Calculated properties

Formula & Symmetry & Case & Functional & Result \\
\hline
CdAu₂F₈ & P4/mcc & temperature: 300 K & r²SCAN & cubic forces at classical thermal displacements percent of harmonic 17; four phonon percent of heat carrying phonons scattering 17; tunnelling percent of conductivity 19 \\
ScIn(BO₃)₂ & R3̄ & temperature: 300 K & r²SCAN & cubic forces at classical thermal displacements percent of harmonic 13; four phonon percent of heat carrying phonons scattering 3; tunnelling percent of conductivity 2 \\
AgMnSnS₄ & Imma & temperature: 600 K & r²SCAN & cubic forces at classical thermal displacements percent of harmonic 29; four phonon percent of heat carrying phonons scattering 15; tunnelling percent of conductivity 22 \\
Sr10FeRu4O20 & I4/m & at 300 K & r2SCAN+U & cubic forces at classical thermal displacements percent of harmonic 16; four phonon percent of heat carrying phonons scattering 12 \\
Ba2SiTe2S2 & P21/m & at 600 K & r2SCAN+rVV10 & cubic forces at classical thermal displacements percent of harmonic 27; four phonon percent of heat carrying phonons scattering 15; tunnelling percent of conductivity 16 \\
Na6CeO5 & I4mm & at 300 K & r²SCAN & cubic forces at classical thermal displacements percent of harmonic 19; four phonon percent of heat carrying phonons scattering 12; tunnelling percent of conductivity 24 \\
BaRh(PO₄)₂ & C2/m & temperature: 600 K & r²SCAN & cubic forces at classical thermal displacements percent of harmonic 20; four phonon percent of heat carrying phonons scattering 30; tunnelling percent of conductivity 31 \\
Nd₃CuGeS₇ & P6₃ & temperature: 300 K & r²SCAN & cubic forces at classical thermal displacements percent of harmonic 17; four phonon percent of heat carrying phonons scattering 5; tunnelling percent of conductivity 6 \\
NdTaO4 & P2/c & at 600 K & r²SCAN & cubic forces at classical thermal displacements percent of harmonic 20; four phonon percent of heat carrying phonons scattering 8; tunnelling percent of conductivity 12 \\
Sr3IrO6 & R-3 & at 600 K & r²SCAN & cubic forces at classical thermal displacements percent of harmonic 23; four phonon percent of heat carrying phonons scattering 7; tunnelling percent of conductivity 15 \\
Ba₂IrTaO₆ & Fm3̄m & temperature: 300 K & r²SCAN & cubic forces at classical thermal displacements percent of harmonic 15; four phonon percent of heat carrying phonons scattering 5; tunnelling percent of conductivity 3 \\
Mg₂Rh₃O₈ & C2/m & temperature: 600 K & r²SCAN & cubic forces at classical thermal displacements percent of harmonic 24; four phonon percent of heat carrying phonons scattering 7; tunnelling percent of conductivity 8 \\
MgZnSi₂O₆ & C2/c & temperature: 300 K & r²SCAN & cubic forces at classical thermal displacements percent of harmonic 13; four phonon percent of heat carrying phonons scattering 8; tunnelling percent of conductivity 8 \\
MgZnPdO₄ & Imma & temperature: 300 K & r²SCAN & cubic forces at classical thermal displacements percent of harmonic 15; four phonon percent of heat carrying phonons scattering 6; tunnelling percent of conductivity 1 \\
TiAs₂O₇ & P2₁/c & temperature: 300 K & r²SCAN & cubic forces at classical thermal displacements percent of harmonic 15; four phonon percent of heat carrying phonons scattering 21; tunnelling percent of conductivity 22 \\
BeGeN₂ & Pna2₁ & temperature: 300 K & r²SCAN & cubic forces at classical thermal displacements percent of harmonic 12; four phonon percent of heat carrying phonons scattering 1; tunnelling percent of conductivity 0.00 \\
Y₂Ni₂O₇ & Fd3̄m & temperature: 300 K & r2SCAN+U & cubic forces at classical thermal displacements percent of harmonic 13; four phonon percent of heat carrying phonons scattering 11; tunnelling percent of conductivity 5 \\
CaIn₂O₄ & Fd3̄m & temperature: 300 K & r²SCAN & cubic forces at classical thermal displacements percent of harmonic 17; four phonon percent of heat carrying phonons scattering 4; tunnelling percent of conductivity 4 \\
NaC2O2 & P21/c & at 300 K & r²SCAN & cubic forces at classical thermal displacements percent of harmonic 13; tunnelling percent of conductivity 23 \\
TaON & C2/m & temperature: 600 K & r²SCAN & cubic forces at classical thermal displacements percent of harmonic 18; four phonon percent of heat carrying phonons scattering 12; tunnelling percent of conductivity 15 \\
ZnBe₃O₄ & I4̄2m & temperature: 600 K & r²SCAN & cubic forces at classical thermal displacements percent of harmonic 19; four phonon percent of heat carrying phonons scattering 8; tunnelling percent of conductivity 4 \\
Bi2NiO6 & P42/mnm & at 300 K & r2SCAN+U & cubic forces at classical thermal displacements percent of harmonic 15; four phonon percent of heat carrying phonons scattering 7; tunnelling percent of conductivity 3 \\
Y₃MnInS₇ & P6₃ & temperature: 300 K & r²SCAN & cubic forces at classical thermal displacements percent of harmonic 19; four phonon percent of heat carrying phonons scattering 6; tunnelling percent of conductivity 22 \\
Ho₃Cu₃Sb₄ & I4̄3d & temperature: 300 K & r²SCAN & cubic forces at classical thermal displacements percent of harmonic 18; four phonon percent of heat carrying phonons scattering 4; tunnelling percent of conductivity 9 \\